Sr2SnC3 in P21/m / r2SCAN+rVV10 / net moment: 0.00 μB per formula unit
Zn3PCl2F in Pm / r2SCAN / net moment: 0.00 μB per formula unit
YAlF6 in R-3 / r2SCAN+rVV10 / net moment: 0.00 μB per formula unit
Li2Au in Fm-3m / PBEsol / net moment: 0.00 μB per formula unit
Ru2Co4PtGeSi4 in I4mm / PBEsol (remark: another spin order may be lower) / net moment: 1.66 μB per formula unit
VSnS4 in Imma / LDA (remark: another spin order may be lower) / net moment: 0.86 μB per formula unit
HfZrMn4 in F-43m / HSE06 (remark: another spin order may be lower) / net moment: 10.92 μB per formula unit
CoC2N2S2 in C2/m / LDA (remark: other calculations of this phase find no net moment) / net moment: 1.00 μB per formula unit
PbGe4O9 in C2 / r2SCAN / net moment: 0.00 μB per formula unit
GeRhF6 in R-3 / LDA (remark: another spin order may be lower) / net moment: 1.00 μB per formula unit
MgHg2Se2S in Cmc21 / r2SCAN+rVV10 / net moment: 0.00 μB per formula unit
Ga3AlSb4 in P-43m / r2SCAN+rVV10 / net moment: 0.00 μB per formula unit
Fe2WGa in Fm-3m / r2SCAN / net moment: 0.00 μB per formula unit
Mg2Co3Si in R-3m / PBEsol / net moment: 2.43 μB per formula unit
Ni7PtSi8 in P-1 / r2SCAN / net moment: 0.00 μB per formula unit
ThZrPt in F-43m / r2SCAN / net moment: 0.00 μB per formula unit
Ni6InTe2 in I4mm / LDA / net moment: 0.00 μB per formula unit
Mn2Hg5 in P4/mbm / HSEsol (remark: other calculations of this phase find no net moment) / net moment: 8.81 μB per formula unit
KSr2YPtZn3 in P-6m2 / r2SCAN+rVV10 (remark: the magnetic order is undecided) / net moment: 0.25 μB per formula unit
VFeCoGe in P4mm / PBEsol (remark: another spin order may be lower) / net moment: 0.93 μB per formula unit
CoRh3Ag2Cu2 in P1 / LDA (remark: another spin order may be lower) / net moment: 2.49 μB per formula unit
C14H16N6NiO4S2 in P-1 / r2SCAN+rVV10 / net moment: 2.00 μB per formula unit
K4CrS4 in P42/nmc / r2SCAN+rVV10 / net moment: 2.00 μB per formula unit
ScPb in P4/mmm / r2SCAN (remark: the magnetic order is undecided) / net moment: 0.71 μB per formula unit